When Ti2Fe4GaAs (space group P4/mmm) is calculated with r²SCAN, the bulk modulus B0 is 226 GPa.

We ran r2SCAN+rVV10 with HSE06 band edges on MgBr2 on PtS2 and found that its conduction band offset (MgBr2 relative to PtS2) is 2.12 eV.

When SrCu3Zn (space group Imma) is calculated with r²SCAN, the spectral width of the hyperbolic regime is 0.00 eV and the absorptive part ε2 of the interband dielectric function averaged from 800 to 2500 nm is 38.

When the (02-21) surface plane of Sc3Mo4 (space group R-3m) is calculated with r²SCAN, the WF is 3.43 eV.